Computed values

Calculations on A15 V3Si (uniaxial strain ∥ [110]: -3%) with PBEsol+DMFT yield a γ_el of 15.484 mJ/(mol K²). As measured, unstrained V3Si (A15, Pm-3n) has a Sommerfeld coefficient of 55.2 mJ/(mol K²) (normal state extrapolated to 0 K, specific heat).

With PBEsol+DMFT, we obtain for Pt5Ni4Co (space group #123) a γ_el of 83.23 mJ/(mol K²).

With PBEsol+DMFT, we obtain for SrPd2SiAs (space group #107) a γ_el of 4.550 mJ/(mol K²).

With PBEsol+DMFT, we obtain for ordered Ta0.5Nb0.5Ir3 (space group #164) ((2,2) superlattice) a γ_el of 3.696 mJ/(mol K²).

With PBEsol+DMFT, we obtain for PdInPb (space group Ima2) a γ_el of 2.382 mJ/(mol K²).

With PBEsol+DMFT, we obtain for Ta5Mo4 (100) (space group #139) (4.8 Å thick film) a γ_el of 30.051 mJ/(mol K²).

With PBEsol+DMFT, we obtain for Ti2Fe3Pt3 (space group Pmmm) a γ_el of 84.80 mJ/(mol K²).

Calculations on YCoNi3Sn6 (space group #8) ((001) plane strained biaxially by -2%) with PBEsol+DMFT yield a γ_el of 18.34 mJ/(mol K²).